First-principles data

Crystal & Space group & System & Theory & Remark & Result \\
\hline
Ir$_{19}$Al$_{18}$Si$_{24}$ & I4/mmm, no. 139 & - & DFT-r2SCAN & - & theoretical density 8.66 g cm⁻³; cohesive energy per atom 5.77 eV atom⁻¹; Fermi-level density of states 0.30 per eV per atom \\
MgIn$_{2}$SnP$_{4}$ & I$\bar{4}$2m, no. 121 & - & DD-r²SCANH with spin-orbit coupling & - & excess of the smallest direct bandgap over the fundamental bandgap at the DD-r2SCANH level 0.00 eV \\
Ga$_{2}$GeSe & I$\bar{4}$2d, no. 122 & at p = 4 GPa & DFT-HSE06 & - & volume per atom 23 A^3/atom \\
SrSnO$_{3}$ & P4/mbm, no. 127 & - & DFT-r2SCAN & - & electron effective mass 0.29 m_e \\
BaIr2B2 & I4/mmm & - & r²SCAN with spin–orbit coupling & The undoped crystal's own electrons and holes change the coefficient by 10 μV/K or more up to 10²¹ per cm³ at 300 K, up to 10²¹ at 600 K and up to 10²¹ at 900 K, and the second set's often at heavier doping and lower temperature too. Those values hang on the overlap, and on giving electrons and holes the same relaxation time. r2SCAN can close a real gap. HSE06 gives these bands no gap & σ$_{a}$/τ (undoped, 300 K) 240 ×10¹⁸ per Ω m s; σ$_{a}$/τ (undoped, 600 K) 230 ×10¹⁸ per Ω m s; σ$_{a}$/τ (undoped, 900 K) 240 ×10¹⁸ per Ω m s; σ$_{cc}$/τ at zero doping and T = 300 K 130 ×10¹⁸ per Ω m s; σ$_{cc}$/τ at zero doping and T = 600 K 130 ×10¹⁸ per Ω m s; σ$_{cc}$/τ at zero doping and T = 900 K 130 ×10¹⁸ per Ω m s \\
MnPdRh$_{2}$S$_{8}$ & P2/m, no. 10 & - & DFT-r2SCAN & - & principal component of the electric field gradient at the manganese site 0.48 ×10²¹ V/m²; (V$_{xx}$ − V$_{yy}$)/V$_{zz}$ at the Mn site 0.55; magnitude of the Mn quadrupole coupling constant 3.81 MHz; highest-frequency Mn NQR line 1.09 MHz; principal component of the electric field gradient at the rhodium site 3.82 ×10²¹ V/m²; (V$_{xx}$ − V$_{yy}$)/V$_{zz}$ at the Rh site 0.16 \\
FrRh(SO$_{4}$)$_{2}$ & P$\bar{1}$, no. 2 & - & DFT-r2SCAN & - & ΔE$_{f}$ -1.5 eV atom⁻¹ \\
RaHfS$_{3}$ & Pm$\bar{3}$m, no. 221 & - & r²SCAN+rVV10 & - & average Ra Bader charge 1.59 e; average Hf Bader charge 2.26 e; average S Bader charge -1.28 e \\
ordered Sr$_{0.5}$Ca$_{0.5}$N$_{2}$ & C2, no. 5 & uniaxial [010] strain of +2%, laterally clamped & LAK & - & calculated bandgap 0.0 eV \\
CaY$_{2}$Te$_{4}$ & Cmcm, no. 63 & - & r²SCAN+rVV10 & - & distance to the convex hull 37 meV/atom; cohesive energy per atom 4.70 eV atom⁻¹; theoretical density 5.23 g cm⁻³; ΔH$_{f}$ (incl. SOC) -1.708 eV atom⁻¹ \\
Hf$_{2}$MnGa$_{3}$ & P6$_{3}$/mmc, no. 194 & - & DFT-r2SCAN & - & magnetic moment per atom 0.0 μB/atom \\
CdAlAsSe & R3m & - & r²SCAN+rVV10 and r²SCAN & - & α$_{e}$ 0.271; binding energy of the electron polaron 8.5 meV; conduction-band polaron mass 0.12 m_e; hole Fröhlich parameter α$_{h}$ 0.572; hole polaron stabilization energy 18 meV; h⁺ polaron eff. mass 0.57 m_e \\
MgAgAu4Zn2 & R-3m & - & DFT-r2SCAN & - & wavelength of the dip in reflectivity 560 nm; R at the reflectance dip 69 % \\
luzonite-type In$_{0.75}$Ga$_{0.25}$As & P$\bar{4}$3m, no. 215 & interstitial arsenic (As$_{i}$), in the growth environment that most promotes this defect & r²SCAN+rVV10 with HSE06 band edges & - & E$_{form}$ (E$_{F}$ at midgap) 2.34 eV \\
Ba$_{5}$BiSbO$_{2}$ & P4/mmm, no. 123 & p-type carriers & HSE06 with spin–orbit coupling & - & thermopower at 900 K for a doping level of 1e+18 cm⁻³ 149 μV/K; thermopower at 900 K for a doping level of 1e+19 cm⁻³ 335 μV/K; thermopower at 900 K for a doping level of 1e+20 cm⁻³ 182 μV/K; thermopower at 900 K for a doping level of 1e+21 cm⁻³ 71 μV/K \\
2H-MoSe$_{2}$ & - & molybdenum-site iron (FeMo) & r²SCAN+rVV10 with HSE06 band edges & The perfect crystal gains by a distortion that a defect or a carrier set off in another calculation, so it is probably unstable at 0 K, and these numbers are for the undistorted form & unpaired-electron count n$_{unp}$ at a net charge of +1 1; unpaired-electron count n$_{unp}$ at a net charge of 0 2; unpaired-electron count n$_{unp}$ at a net charge of -1 3; unpaired-electron count n$_{unp}$ at a net charge of -2 4 \\
KCeBr$_{4}$ & C2/m, no. 12 & - & r²SCAN+rVV10 shifted to the HSE06 gap & - & refractive index in the long-wavelength limit 1.65; high-frequency dielectric constant 2.74; real part of the complex refractive index at 589 nm 1.67; birefringence in the long-wavelength limit 0.057; birefringence at a wavelength of 589 nm 0.061; Abbe's number 51 \\
C$_{18}$H$_{15}$ClO$_{4}$ & P2$_{1}$, no. 4 & - & DFT-HSE06 & - & calculated minimum direct band gap 3.80 eV; calculated E$_{g}$ (with SOC) 3.80 eV \\
LaAsTe & Pnma, no. 62 & - & DFT-r2SCAN & - & bulk modulus 61 GPa \\
K$_{2}$PaI$_{8}$ & C2/m, no. 12 & - & r²SCAN+rVV10 & - & Pa 6d partial density of states at the Fermi level per eV per Pa atom 0.00; Pa 5f partial density of states at the Fermi level per eV per Pa atom 1.43; I 5p partial density of states at the Fermi level per eV per I atom 0.12 \\
Zr$_{2}$Ni$_{5}$Ir & Pbam, no. 55 & - & DFT-r2SCAN & - & volume per atom 13 A^3/atom \\
Co4Fe3Ni & P-4m2 & - & DFT-PBEsol & - & magnetic moment per atom 1.8 μB/atom \\
BiBO$_{3}$ & P2$_{1}$/c, no. 14 & - & DFT (LDA) & doubtful: it includes the strain energy of another functional's geometry & ΔE$_{f}$ -2.2 eV atom⁻¹ \\
TlNbSe$_{3}$ & P2$_{1}$2$_{1}$2$_{1}$, no. 19 & temperature: 300 & r²SCAN+rVV10 & - & lattice thermal conductivity along the c axis at 300 K (BTE, r2SCAN) 0.35 W/m-K \\